Computed values

MACE-MPA-0 (machine-learned potential) run on tetragonal Hf6Ga2C (hafnium gallium carbide) (space group P4/mmm, #123) finished: lowest zone-center optical phonon frequency (negative if imaginary) = 62.82 cm-1
DFT-LDA run on 2H ε-GaSe, Ir_{Ga} center (site 1 of 2), 1 out of 16 (remark: doubtful) finished: cell spin magnetic moment = 0.208 μB, largest atomic spin magnetic moment = 0.111 μB